## YAlCO (P6_3mc, No. 186)
PBEsol, with the gap widened to HSE06's results
electronic part of the relative permittivity after widening the bandgap to that of HSE06: 6.7
ε_static (E_g widened to the HSE06 value): 18.6

## γ-CuBr
PBEsol, with the gap widened to HSE06's results
electronic part of the relative permittivity after widening the bandgap to that of HSE06: 4.8
ε_static (E_g widened to the HSE06 value): 7.2